r²SCAN gives HfRhIr2 (P4/mmm) a resistivity times mean free path along worst axis of 9.37 ×10⁻¹⁶ Ω m².
PET-MAD-S 1.6 (machine-learned potential) predicts that ordered Sc0.6In0.2Ga0.2N (Imm2) (remark: without LO-TO splitting) has a top optical phonon of 659 cm⁻¹.
r²SCAN gives ScGa2Ge (P4/mmm) an electrons per atom (filled shells, Ge 4s) of 1.4, a band centre from the Fermi level (filled shells, Ge 4s) of -8.33 eV, an electrons per atom (filled shells, Ge 4p) of 2.6 and a band centre from the Fermi level (filled shells, Ge 4p) of -3.68 eV.
r²SCAN gives Sc4Hf2Al3N3 (C2/c) a states at the Fermi level of 0.35 per eV per atom.
rVV10 predicts that Tl2H2TeSe (P-1) (remark: doubtful: it relaxed to a cell whose proportions differ from the given one's by over 8%) has a hole mass (harmonic mean over directions) of 1.923 m_e, a shear modulus (Hill average) of 5.93 GPa, a Young's modulus (Hill average) of 14.92 GPa, a highest zone-centre vibration of the computed cell of 4232 cm⁻¹, an energy of mixing from TlHSe and TlHTe in the P-1 structure of 4.103 meV/atom and a Poisson's ratio (Hill average) of 0.258.
GGA-PBEsol gives the Pt4CuSn (100) surface (C2/m) (6.6 Å thick) a work function of 5.2 eV.
r²SCAN gives Ba4TeO3 (Pm-3m) (remark: doubtful: the cell and its end members may not have kept one structure) an energy of mixing from BaO and BaTe in the Fm-3m structure of 556.2 meV/atom.
HSE predicts that the NaBa2ReO6 (111) surface (Fm-3m) (terminated by a half-occupied layer of Na over Ba, from the bulk band edges) has a surface ionization energy of 4.7 eV.
r²SCAN gives h-YInO3 (calculated at 600 K) a cubic forces at classical thermal displacements percent of harmonic of 23, a four phonon percent of heat carrying phonons scattering of 6 and a tunnelling percent of conductivity of 12.
r2SCAN+rVV10 gives Bi3Te (Pmmn) an electrons per atom (filled shells, Bi 6s) of 1.9, a band centre from the Fermi level (filled shells, Bi 6s) of -11.02 eV, an electrons per atom (filled shells, Bi 6p) of 3.0, a band centre from the Fermi level (filled shells, Bi 6p) of -2.91 eV, an electrons per atom (filled shells, Te 5s) of 1.9 and a band centre from the Fermi level (filled shells, Te 5s) of -11.63 eV.
r²SCAN predicts that Zn3Al2Te6 (R3) has a net moment of 0.0 μB per atom.
PBEsol+DMFT gives HfMgTi2Sb2 (I4mm) (using the HfMgTi2Bi2 cell parameters) a largest lasting moment of a d shell in the paramagnet of 0.353 μB, a largest instantaneous moment of a d shell of 1.713 μB and a mass enhancement of the quasiparticles of 1.274.
HSE12 gives Na substituting for Ca in CaScNi2Al4 (Amm2) (1 in 4) a density of states within about 0.4 eV of the Fermi level of 0.328 states/eV per atom.
r2SCAN+U gives Sr2NiPaO6 (C2/m) a sizes of spin moments (with spin-orbit coupling, Ni) of 1.04 μB and a net spin moment (with spin-orbit coupling) of 1.01 μB per formula unit.
HSE predicts that ordered In0.25Al0.25Ga0.5P (Amm2) has a density of 3.875 g/cm³, a mean distance to the nearest neighbour of 2.388 Å, a lattice constant a of 3.940 Å, a lattice constant b of 7.882 Å, a lattice constant c of 11.18 Å and a mean distance from the P site to its 4 nearest neighbours of 2.417 Å.
PET-OMat-S (machine-learned potential) predicts that RbTlCuAuI4 (C2) (+1% axial strain in the [100] direction) has a volume of 43 Å³ per atom.